When Ba2SrRhO6 (space group C2/m) is calculated with r2SCAN meta-GGA, the mean phonon frequency (Ba) is 84 cm-1, the mean phonon frequency (Sr) is 169 cm-1, the mean phonon frequency (Rh) is 265 cm-1 and the mean phonon frequency (O) is 356 cm-1.
We ran r2SCAN+D3(BJ) on the (001) surface of Ag2SeO4 (space group Fddd) (9.4 Å film) and found that its surface electron affinity is 5.3 eV.